At the DFT-r2SCAN level, ZrHf3N2 [C2/m] shows a calculated Eg of 0.00 eV.
According to DFT-r2SCAN, Ag5Ti3 [Amm2] has a calculated density of 8.271 g/cm³, a mean nearest-neighbour distance of 2.837 Å, a unit cell dimension a of 4.679 Å, a b of 5.700 Å, a c-axis length of 10.28 Å and a Ti–neighbour distance averaged over the 12 closest atoms of 2.896 Å.
At the DFT-r2SCAN level, LiYS2 [I41/amd] shows a formation energy of -2.14 eV/atom.
At the r²SCAN+U level, LiCrPO4F [P-1] shows a 3d orbital population per Cr atom (occupied states) of 4.0, a mean energy of the filled chromium 3d states measured from the valence band edge of -2.67 eV, a 3p orbital population per P atom (occupied states) of 1.0, a mean energy of the filled phosphorus 3p states measured from the valence band edge of -5.95 eV, a 2p orbital population per O atom (occupied states) of 5.1 and a mean energy of the filled oxygen 2p states measured from the valence band edge of -3.69 eV.
According to DFT-PBEsol, Ru3Mo2Ti [P4/mmm] has a D(E) averaged from about 0.2 eV below to about 0.2 eV above EF of 0.834 states/eV per atom, a G_VRH of 108.9 GPa, a Hill Young's modulus EH of 288.9 GPa, an elastic constant C11 of 464.7 GPa, an elastic constant C12 of 146.2 GPa and an elastic constant C13 of 222.9 GPa.
At the DFT-r2SCAN level, a neutral vanadium vacancy (Vac_V) in V2Ti2C3 [C2/m] (V-rich conditions) shows a ΔEf without atomic relaxation of 5.12 eV and a ΔM_tot of 0.0 μ_B.
At the DFT-r2SCAN level, Al4Zn2La [Cmmm] shows a cell volume per atom of 18.8 A^3/atom.
According to r²SCAN+rVV10 with HSE06 band edges, a film of rhombohedral LiNbO3(11-20) on monoclinic ZrO2(110) has a band offset VBM(LiNbO3) − VBM(ZrO2) of -0.70 eV and a band offset CBM(LiNbO3) − CBM(ZrO2) of -0.87 eV.
At the r²SCAN+rVV10 level, CdCuKS2 [P2/c] shows an average QTAIM charge of K of 0.83 e, an average QTAIM charge of Cu of 0.31 e, an average QTAIM charge of Cd of 0.86 e and an average QTAIM charge of S of -1.00 e.
At the DFT-r2SCAN level, Rb2BiSbO4 [C2] (+1.5% uniaxial strain along [100]) shows a lowest zone-center optical phonon frequency (negative if imaginary) of 56.91 cm^-1, an average ε∞ of 3.572 and an orientationally averaged refractive index in the long-wavelength limit of 1.890.
At the DFT-r2SCAN level, NiSnGe [F-43m] shows a Ni 3d projected DOS at the Fermi level (states/eV per Ni atom) of 0.41, a Sn 5s projected DOS at the Fermi level (states/eV per Sn atom) of 0.11, a Sn 5p projected DOS at the Fermi level (states/eV per Sn atom) of 0.19, a Ge 4s projected DOS at the Fermi level (states/eV per Ge atom) of 0.086 and a Ge 4p projected DOS at the Fermi level (states/eV per Ge atom) of 0.22.
At the r²SCAN+rVV10 level, ZnAgBaSb2 [I-4m2] shows a ħω_p (intraband, unscreened) of 3.73 eV, a smallest principal Drude plasma energy ħω_p of 3.11 eV, a lowest volume plasmon energy Ep of 11.27 eV, a fraction of incident sunlight absorbed by an opaque specimen of 55 %, a visible light transmittance of a 10 nm film of 36 % and a width of the photon-energy range with hyperbolic dispersion of 0.00 eV.
According to DFT-HSE06, Ga2MgGeN4 [Pmn21] has a calculated minimum direct band gap of 3.64 eV, a calculated density of 5.27 g/cm³ and a formation energy with respect to competing phases of 3 meV/atom.
At the DFT-HSE06 level, interstitial H (H_i) in K4GeSe4 [P-43n] shows a (+/0) charge transition level above the VBM of 2.27 eV, a (+/0) charge transition level below the CBM of 0.97 eV, a (0/-) charge transition level above the VBM of 2.39 eV and a (0/-) charge transition level below the CBM of 0.85 eV.
According to DFT-r2SCAN, In2ZnPd3Zr3 [Amm2] has a 5s orbital population per In atom (occupied states) of 1.1, an In 5s-band center vs. EF (occupied states) of -6.12 eV, a 5p orbital population per In atom (occupied states) of 2.5 and an In 5p-band center vs. EF (occupied states) of -2.68 eV.
At the dielectric-dependent PBE0 level, amorphous Mg0.8Nd0.2O1.1 on top of GaN (remark: a learned potential made the glass; 4f levels left out) shows a calculated Eg (insulator) of 5.48 eV.